| formula | space group | method | result |
|---|---|---|---|
| silver thallium sulfide AgTlS | P-6m2, hexagonal | MACE-MPA-0 (machine-learned potential) | cell volume V 77.29 Å³; number of atoms in the cell 3 |
| Bi3SbTe6 | Cm, monoclinic | r²SCAN+D3(BJ) | cell volume V (Z = 2) 696.6 Å³ |
| intermetallic BaMgPt2Al | I-4m2, tetragonal | DFT (PBEsol) | cell volume V 211.9 Å³; number of atoms in the cell 10 |
| PbSi6C4Ge3 | R3m, rhombohedral | DFT (PBE) | cell volume V (hexagonal axes, Z = 3) 636.5 Å³ |
| potassium thallium selenide KTlSe2 | I4/mcm, tetragonal | DFT (LDA) | cell volume V 432.3 Å³; number of formula units Z 4 |
| uranium rhodium germanide U3Rh4Ge4 | Immm, orthorhombic | DFT (r2SCAN) | cell volume V 415.6 Å³; number of atoms in the cell 22 |
| intermetallic MoPt3 | Pmmm, orthorhombic | DFT (r2SCAN) | cell volume V 60.72 Å³; number of atoms in the cell 4 |
| intermetallic CaPtGaAl2 | I4mm, tetragonal | DFT (r2SCAN) | cell volume V (10 atoms) 192.0 Å³ |